Calculated properties

DFT-HSE06 gives hexagonal Sr3AuIn3Ge2(10-10) surface (No. 189) (6.5 Å film) (remark: doubtful: it includes the strain energy of another functional's geometry) a surface energy of 0.8 J/m2.
r²SCAN+rVV10 gives orthorhombic RbKPdP2(100) surface (No. 63) (remark: perhaps lowered by a distortion) a surface energy of 0.5 J/m2.